With Meep, on r2SCAN, we obtain for W₄Re₈Al₈Si₁₅Bi₄Sb (#139) (gap: HSE06, wavelength: 365, period: 100, width: 30, height: 150) a wire-grid polarizer extinction ratio at 365 nm of 35.1 dB and a wire-grid polarizer transmittance at 365 nm of 60 %.